Calculated properties

Nb<sub>2</sub>CuZn<sub>3</sub> (10-10) surface (P6<sub>3</sub>/mmc, #194), 4.3 Å slab; r2SCAN; surface energy: 1.89 J/m2